Compound & Symmetry & Theory & Result \\
\hline
Tl$_2$CaAs$_2$ & R$\bar{3}$m, no. 166 & r²SCAN+rVV10 & unit-cell volume (hexagonal axes) 419.4 Å³; number of formula units Z 3 \\
Sn$_2$CSi$_5$ & Cmm2, no. 35 & PBEsol & unit-cell volume (Z = 2) 322.8 Å³ \\
osmium oxide tetrafluoride (OsOF$_4$) & P2$_1$2$_1$2$_1$, no. 19 & r²SCAN+rVV10 & unit-cell volume 636.5 Å³; number of atoms in the cell 48 \\
ordered Ga$_{0.6}$Al$_{0.4}$As$_{0.2}$Sb$_{0.8}$ & Imm2, no. 44 & PBEsol & unit-cell volume 550.5 Å³; number of atoms in the cell 20 \\
Ga$_5$Ti$_3$Ba & C2/m, no. 12 & r2SCAN & unit-cell volume 2814 Å³; number of atoms in the cell 144 \\
Be4Si2O7Cl2 & Cmc21 & HSE06 & unit-cell volume (60 atoms) 691.8 Å³ \\
Rb$_3$OCl & Pnma, no. 62 & PBE & unit-cell volume (Z = 4) 655.2 Å³ \\
β-Zn2V2O7 & C2/m & r2SCAN & unit-cell volume 266.4 Å³; number of formula units Z 2 \\
Hg$_4$SnZnS$_2$Se$_4$ & Cm, no. 8 & PET-OMat-S (machine-learned potential) & unit-cell volume 697.1 Å³; number of atoms in the cell 24; volume per atom 29.05 Å³ \\
CaGeSe2 & Pm & optB86b-vdW & unit-cell volume (Z = 1) 99.19 Å³ \\
WMgS$_4$ & P2/c, no. 13 & LDA & unit-cell volume (12 atoms) 233.5 Å³; volume per atom 19.46 Å³ \\
Ca$_3$CN & C2/m, no. 12 & r²SCAN+rVV10 & unit-cell volume (20 atoms) 456.2 Å³ \\